DFT results

rhombohedral Cu₂Cr₃TiSe₈ (R-3m) by r²SCAN -> volume magnetization μ0M 0.34 T, spin polarization of the density of states at the Fermi level 54 %
LaLuO3 (P3m1), +1.6% biaxial strain in the (11-20) plane by r²SCAN -> hole effective mass (harmonic mean over directions) 1.234 m₀
orthorhombic BaV₂O₆·H₂O (P2₁2₁2₁) by r²SCAN -> elastic stiffness constant C33 32.7 GPa, elastic stiffness constant C44 15.3 GPa, elastic stiffness constant C66 27.1 GPa
monoclinic BaSn₂Te₃ (C2/c) by r²SCAN+rVV10 -> computed smallest direct gap 1.03 eV, computed band gap including spin-orbit coupling 0.91 eV
TaNbCr2Co2 (Imm2) by r²SCAN -> computed band gap 0.00 eV
tetragonal SrPd₄BiAs₂ (P4/mmm) by r²SCAN -> volume-normalised absorption cross-section of a small spherical particle in water over 400–700 nm 23 μm²/μm³, volume-normalised absorption cross-section of a small spherical particle in water over 700–1350 nm 8.7 μm²/μm³
tetragonal Pd₇BiP₂ (I4/mmm) by r²SCAN -> bulk elastic modulus 152 GPa
Ga segregated on the Si site at the C49-TiSi₂(131)/Si(111) contact interface, sheet concentration of 1.3×10¹⁴ atoms/cm² by r²SCAN (remark: an idealized interface; this method failed its lab check) -> energy on the substitutional site in the interior of Si relative to the main interface site 0.81 eV, energy at the substitutional site in the sixth Si atomic layer relative to the main interface site 0.77 eV, energy change on moving the impurity from the main interface site to a substitutional site in the third atomic layer of Si 0.51 eV, relative energy when substituting for Si in the first Si atomic layer (main interface site = 0) 0.17 eV, E(X_Si, first atomic layer of C49-TiSi₂) − E(X, main interface site) 0.00 eV, ΔE(X_Si, bulk C49-TiSi₂), referenced to the main interface site 0.09 eV
tetragonal Sc₂V₂Ge₂N (I4/mmm), neutral antisite vanadium on the Ge sublattice, 35-atom supercell, referenced to the pure elements by GGA-PBEsol -> formation energy 2.78 eV
τ-MnAl (P4/mmm), biaxially strained by -2.4% in the (110) plane by HSE (remark: doubtful) -> lowest optical-branch frequency at the BZ center (negative for an imaginary mode) 253.8 cm-1
Mg2Pd7CdB2 (Cmmm) by r²SCAN -> net magnetization 0.00 Bohr magnetons per atom
hexagonal Zr₁₀Bi₃Sb₃ (P-62m) by r²SCAN -> absorptive part of the interband relative permittivity at 3 eV 14, absorptive part of the interband relative permittivity at 5 eV 11
monoclinic KNaTiO₃ (C2/c) by r²SCAN -> highest polar LO phonon frequency 866 cm-1
LuAg4 (I4/m), (110) surface, 9.4 Å film by vdW-DF -> computed band gap 0.00 eV
trigonal Sc₃C₂ (P-3m1) by r²SCAN -> E_f -0.66 eV atom⁻¹
monoclinic Y₂RuGe₂ (C2/m) by r²SCAN (remark: the magnetic order is undecided) -> net magnetization 0.04 Bohr magnetons per atom
rhombohedral KRuF₆ (R-3m) by r²SCAN -> volume per atom 14.9 Å^3/atom
tetragonal Li₄RhPdCd₂ (P-4m2) by r²SCAN -> rhodium 4d density of states at the Fermi energy per eV per rhodium atom 0.49, palladium 4d density of states at the Fermi energy per eV per palladium atom 0.14, cadmium 4d density of states at the Fermi energy per eV per cadmium atom 0.011
trigonal TaSnSSe₃ (P3m1) by rVV10 -> D(E) averaged from about 0.2 eV below to about 0.2 eV above EF 0.417 states/eV per atom, Voigt–Reuss–Hill shear modulus 20.98 GPa, Young's modulus (Voigt–Reuss–Hill average) 53.31 GPa, elastic stiffness constant C11 113.6 GPa, elastic stiffness constant C12 31.68 GPa, elastic stiffness constant C13 14.71 GPa
monoclinic Cu₂GeO₃ (Cc) by GGA-PBEsol (remark: doubtful: the gap is so narrow that the bands may be crossed or inverted) -> computed minimum direct energy gap 0.262 eV
hexagonal Sc₂SbBi (P6₃/mmc), biaxially strained by +1% in the (0001) plane by r²SCAN -> unit-cell edge length a 4.252 Å, c-axis length 13.70 Å, volumetric mass density 6.513 g cm⁻³, average nearest-neighbor distance 2.972 Å, shortest Sb–neighbor distance in the first coordination shell 2.951 Å, longest Sb bond length in the first coordination shell 2.951 Å
Sr2ScBiO6 (I4/m) by r²SCAN+D3(BJ) -> computed band gap 2.66 eV
chalcopyrite CdSnP2 (I-42d) by r²SCAN+rVV10 -> root-mean-square displacement of Cd along one axis at 298 K 0.120 Å, root-mean-square displacement of Sn along one axis at 298 K 0.096 Å, root-mean-square displacement of P along one axis at 298 K 0.099 Å
monoclinic CaSb₃O(PO₄)₃ (P2₁/m) by r²SCAN -> average Bader volume per Ca atom 14.8 Å3, average Bader volume per Sb atom 17.6 Å3, average Bader volume per P atom 2.9 Å3, average Bader volume per O atom 17.1 Å3